DFT results

At the PBEsol+DMFT at 600 K with a fixed double counting level, Mn$_{3}$Te$_{4}$ (P-43m) (double counting: fixed, bands: pbesol, kelvin: 600) shows a relative DMFT spectral weight of the magnetic ions at the poorer gap edge (taken as 0 for no gap or a gap set by a wide band) of 0.00 % and a DMFT lasting moment m averaged over the Mn sites of 4.03 μB. According to r2SCAN+DMFT at 600 K, BiCu3O6 (Cmmm) has a relative DMFT spectral weight of the magnetic ions at the poorer gap edge (taken as 0 for no gap or a gap set by a wide band) of 0.00 %. At the r2SCAN+DMFT at 600 K with a fixed double counting level, Fe$_{8}$Al (I4/mmm) shows a relative DMFT spectral weight of the magnetic ions at the poorer gap edge (taken as 0 for no gap or a gap set by a wide band) of 0.00 % and a DMFT lasting moment m averaged over the Fe sites of 1.64 μB. At the r2SCAN+DMFT at 600 K with a fixed double counting level, Pt$_{4}$Si (Pbcm) (double counting: fixed, bands: r2scan, kelvin: 600) shows a relative DMFT spectral weight of the magnetic ions at the poorer gap edge (taken as 0 for no gap or a gap set by a wide band) of 0.00 %. At the r2SCAN+DMFT at 600 K with a fixed double counting level, zinc-blende MnN (double counting: fixed, bands: r2scan, kelvin: 600) shows a relative DMFT spectral weight of the magnetic ions at the poorer gap edge (taken as 0 for no gap or a gap set by a wide band) of 0.00 %.